Rb2TeI6 in Fm-3m was studied in revTPSS, where its formation energy equals -0.81 eV per atom. RbTlS in P3m1 was studied in LDA, where its calculated band gap equals 1.46 eV. Within r2SCAN with HSE06 band edges, crystalline Ag on top of a-HfO2 (remark: a learned potential made the glass; doubtful) is found to have a hole barrier of 3.707 eV. A missing barium atom in BaGeSiS4 in P21/m (under the most favorable growth conditions for the defect) was studied in r2SCAN+rVV10 with HSE06 band edges (remark: further charges may be stable), where its formation energy with Fermi level at valence band top (charge +2) equals -0.33 eV, its formation energy with Fermi level at valence band top (charge 0) equals 1.52 eV and its formation energy with Fermi level at valence band top (charge -2) equals 4.32 eV. Within r2SCAN, Ge–Si–Te glass (34 at.% Ge, 30 at.% Si and 36 at.% Te) (remark: a learned potential made the glass) is found to have a static dielectric constant of 19.624. Within r2SCAN, Cu2MgSiSeS3 in Cm is found to have an elastic constant (C11) of 129 GPa, an elastic constant (C12) of 46.4 GPa, an elastic constant (C13) of 60.8 GPa, an elastic constant (C22) of 128 GPa, an elastic constant (C23) of 64.9 GPa and an elastic constant (C33) of 95.9 GPa. FeGaPb in F-43m was studied in PET-OMat-S (machine-learned potential) (remark: not the ground state), where its bulk modulus equals 59 GPa. Ra3Sc4O9 in R-3m was studied in HSE06, where its calculated band gap equals 5.12 eV.